First-principles data

[EAM (force field)] WTa2Mo3 (space group Cmm2): unit-cell volume = 196.6 Å³, number of formula units Z = 2